Simulation summary

crystal & space group & functional & remark & magnetic moment per formula unit [μB] \\
\hline
G-phase Sc6Ni16Ge7 & - & DFT-r2SCAN & the magnetic order is undecided & 0.91 \\
CoAs2P2 & P21/c & DFT-PBE & - & 0.00 \\
tetragonal cesium strontium chloride (CsSrCl3) & P4/mbm & r²SCAN+rVV10 & - & 0.00 \\
orthorhombic magnesium gallium germanide (Mg6GaGe2) & Immm & r²SCAN+rVV10 & - & 0.00 \\
orthorhombic La5CoGa2 intermetallic & Pbam & r²SCAN+rVV10 & - & 0.00 \\
PbSeBr6 & R-3 & r²SCAN+rVV10 & - & 0.00 \\
monoclinic gallium titanium oxide (Ga2TiO2) & P2/m & DFT-r2SCAN & the magnetic order is undecided & 0.1 \\
hexagonal iron cyanamide (FeCN2) & P-6m2 & HSEsol & - & 0.00 \\
CuSiO3 & Pnma & DFT-r2SCAN & - & 0.00 \\
monoclinic indium chromium fluoride (InCrF3) & C2/m & r²SCAN+U+rVV10 & - & 0.00 \\
rhombohedral Y3NiPd intermetallic & R-3 & DFT-r2SCAN & - & 0.17 \\
Rh2O3(II)-type aluminum(III) oxide & - & DFT-r2SCAN & - & 0.00 \\
triclinic yttrium silver tantalum telluride (YAgTa2Te6) & P-1 & r²SCAN+rVV10 & - & 0.01 \\
hexagonal vanadium copper silicide (VCuSi) & P6_3/mmc & DFT-r2SCAN & - & 0.00 \\
orthorhombic caesium orthovanadate (Cs3VO4) & Pmmn & DFT-r2SCAN & - & 0.00 \\
orthorhombic titanium(III) oxybromide (TiOBr) & Pmmn & PBE+D3 & - & 0.00 \\